Calculated properties

(20-1)-oriented Hf2TiS6 surface (space group C2/m, monoclinic), outermost layer 3 S, subsurface Hf2Ti, from the bulk band edges | HSE | surface electron affinity (EA) 5.42 eV
Li2ReBr6 (space group P-31m, trigonal), sheet, 2 monolayers | GGA-PBEsol (remark: not the ground state) | surface electron affinity (EA) 5.44 eV
(010)-oriented Sr2ZnPBi surface (space group P21/m, monoclinic), 6.7 Å thick layer | r²SCAN+SOC | surface electron affinity (EA) 2.89 eV
CaAlF5 (space group P21/c), (011) surface, ending in half a plane of F over F, from the bulk band edges | r²SCAN | surface electron affinity (EA) 1.56 eV
CsFeBP3O11 (space group Pnma), (001) surface, ending in 2 O over O, from the bulk band edges | r²SCAN+U | surface electron affinity (EA) 5.19 eV
(101)-oriented LaCuOTe surface (space group P4/nmm, tetragonal), outermost layer Te, subsurface CuO, from the bulk band edges | HSE | surface electron affinity (EA) 2.65 eV
Mg2MnI6, sheet | r²SCAN | electron affinity (EA) 3.46 eV
(001)-oriented Ba2CaS3 surface (space group Immm, orthorhombic), 13.0 Å thick layer | GGA-PBEsol | surface electron affinity (EA) 1.60 eV
CdI2, sheet | HSE06@PBE | electron affinity (EA) 3.59 eV
HgZn3Te4 (space group Pmn21), (110) surface, ending in HgTe over ZnTe, from the bulk band edges | r²SCAN+rVV10 | surface electron affinity (EA) 4.01 eV
(010)-oriented Cs2AgNbS4 surface (space group Fddd, orthorhombic), 7.0 Å thick layer | HISS+SOC | surface electron affinity (EA) 2.08 eV
(11-20)-oriented LuTeH surface (space group P-6m2, hexagonal), 7.7 Å thick layer | r²SCAN+D3(BJ)-ATM+SOC | surface electron affinity (EA) 3.38 eV
(100)-oriented EuDyCuS3 surface (space group Pnma, orthorhombic), outermost layer S, subsurface Dy and S, from the bulk band edges | r²SCAN (remark: 4f levels left out) | surface electron affinity (EA) 3.82 eV
(010)-oriented SnMoF5 surface (space group C2/c, monoclinic), outermost layer Sn, subsurface 2 F, F, 2 F and 2 Mo, from the bulk band edges | r²SCAN+U | surface electron affinity (EA) 1.59 eV
(101)-oriented BaZnPF surface (space group P4/nmm, tetragonal), outermost layer Ba, subsurface ZnF, from the bulk band edges | r²SCAN | surface electron affinity (EA) 1.72 eV
(100)-oriented BaSnO2 surface (space group P21/c, monoclinic), outermost layer Sn, subsurface O, from the bulk band edges | r²SCAN | surface electron affinity (EA) 2.46 eV